Simulation summary

Calculations on K3ScMo3O12 (Pca2_1) with r²SCAN + SOC yield a valence-band spin-splitting energy of 0.00 meV and a conduction band spin-splitting energy of 2 meV.
Calculations on K2Re3Se6 (C2/c) with r²SCAN + SOC yield a valence-band spin-splitting energy of 0.00 meV, a valence-band spin-splitting constant of 0.00 eV Å, a conduction band spin-splitting energy of 0.00 meV and a conduction-band spin-splitting coefficient α of 0.00 eV Å.